Calculated properties

ordered Mg0.2Zn0.8S in P3m1, No. 156 / AMSET without the carriers' screening of phonons (r²SCAN's bands fitted to HSE06's, with spin-orbit coupling) / mobility of electrons at 600 K by AMSET: 64 cm²/(V s) / peak power factor with electrons at 600 K by AMSET: 2.7 μW/(cm K²) / Seebeck coefficient with 10¹⁹ electrons per cm³ at 600 K by AMSET: -187 μV/K / peak figure of merit with electrons at 600 K for an assumed lattice: 0.14 / mobility of electrons at 600 K by AMSET along the second-best axis: 70 cm²/(V s) / rate at which polar phonons scatter electrons in the pure crystal at 600 K: 103.9 per ps
Bi2Sr4Te in I-42d, No. 122, temperature: 600, bands: hse06, carriers: electrons, doping: 19 / AMSET without the carriers' screening of phonons (r²SCAN's bands fitted to HSE06's, with spin-orbit coupling) / mobility of electrons at 600 K by AMSET: 109 cm²/(V s) / mobility of electrons at 600 K by AMSET along the second-best axis: 75 cm²/(V s) / share of polar phonons in the pure crystal's scattering of electrons at 600 K: 97 % / rate at which polar phonons scatter electrons in the pure crystal at 600 K: 88.7 per ps / mobility with 10¹⁹ electrons per cm³ at 600 K by AMSET: 68 cm²/(V s) / conductivity with 10¹⁹ electrons per cm³ at 600 K by AMSET: 108 S/cm
zinc-blende aluminium arsenide / AMSET without the carriers' screening of phonons (r²SCAN's bands fitted to HSE06's, with spin-orbit coupling) / mobility of electrons at 600 K by AMSET: 121 cm²/(V s) / peak power factor with electrons at 600 K by AMSET: 26.2 μW/(cm K²) / Seebeck coefficient with 10¹⁹ electrons per cm³ at 600 K by AMSET: -344 μV/K / peak figure of merit with electrons at 600 K for an assumed lattice: 0.93 / mobility of electrons at 600 K by AMSET along the second-best axis: 121 cm²/(V s) / rate at which polar phonons scatter electrons in the pure crystal at 600 K: 37.2 per ps